Calculations on Ba2 O6 Ti1 Zr1 (Fm-3m) with PBE+U yield a volume of the unit cell (40 atoms) of 566.5 Å³.
With r2SCAN+U, we obtain for La4 Ni2 O12 Ti1 Zr1 (P-1) a cell volume V (20 atoms) of 254.2 Å³ and a volume per atom of 12.71 Å³.
With r2SCAN, we obtain for Cl5 Cs2 Mo1 O1 (I4mm) a unit cell volume of 545.5 Å³ and a number of atoms in the cell of 18.
Calculations on N1 Nb1 (Fm-3m) with PBE yield a conventional cell volume of 86.29 Å³ and a number of atoms in the cell of 8.
Calculations on N1 Ta1 (P63/mmc) with HSE06 yield a unit cell volume (4 atoms) of 41.98 Å³.
With HSE12s, we obtain for C1 Hf2 N2 Zr1 (P3m1) a volume of the unit cell (Z = 1) of 71.85 Å³ and a volume per atom of 11.98 Å³.
Calculations on Zn4Se2I3Br (C2) with HSE06+D3 yield a volume of the conventional unit cell of 573.8 Å³ and a number of atoms in the cell of 20.
Calculations on B2 Fe2 Mn1 Ni1 (Fmm2) with PBEsol yield a cell volume V of 208.6 Å³ and a number of formula units Z of 4.
With PET-OMat-S (machine-learned potential), we obtain for La1 Mg2 Zn2 (I4/mmm) a volume of the conventional unit cell of 231.6 Å³ and a number of atoms in the cell of 10.
With MACE-MPA-0 (machine-learned potential), we obtain for Au2 Sc3 Zn4 (C2/m) a unit cell volume of 325.7 Å³ and a number of formula units Z of 2.
With r2SCAN+rVV10, we obtain for Ge1 Se2 (Fdd2) a conventional cell volume of 2100 Å³ and a number of atoms in the cell of 72.
With rev-vdW-DF2, we obtain for MoReS4 (Cm) a unit cell volume (12 atoms) of 211.8 Å³.
Calculations on Hg1 S3 Zn2 (R3m) with PBEsol yield a unit cell volume (hexagonal axes, Z = 3) of 379.8 Å³.
With r2SCAN+rVV10, we obtain for Ge2 Ni3 Si2 Zr1 (Pm) a unit-cell volume (Z = 1) of 112.9 Å³ and a volume per atom of 14.11 Å³.
Calculations on Hf3 Mn1 Te8 (R-3m) with r2SCAN+rVV10 yield a cell volume (hexagonal axes, 36 atoms) of 1105 Å³.
With MACE-MPA-0+D3(BJ) (machine-learned potential), we obtain for Cs2CuAuO4 (Amm2) (remark: doubtful: it relaxed to a cell whose proportions differ from the given one's by over 8%) a unit cell volume (Z = 2) of 363.6 Å³.